First-principles data

Crystal  Space group  Theory  Remark  Result
Mn2CdPb2Se3Br4  C2/m, monoclinic  HSEsol  -  magnetic moment 0.00 μB/formula unit
LaLuO3  R-3  HSE06 hybrid DFT  -  total magnetic moment per formula unit 0.00 μB
Ti4Fe3CaO12  Im-3, cubic  r²SCAN+U  the magnetic order is undecided  magnetic moment per formula unit 12.0 μB
TiCu  Pmma  LAK  -  total magnetic moment per formula unit 0.89 μB
PdScY2  Pnma, orthorhombic  DFT (PBE)  -  magnetic moment per formula unit 0.00 μB
rock salt CrN  -  DFT (PBE)  not the ground state  magnetic moment 2.55 μB per formula unit
Sc2MnAuC  P4/mmm  PBEsol+SOC  not the ground state  net magnetic moment 2.34 μB/formula unit
RbMn2ScTe4  Cmme  r²SCAN+rVV10  -  total magnetic moment per formula unit 0.00 μB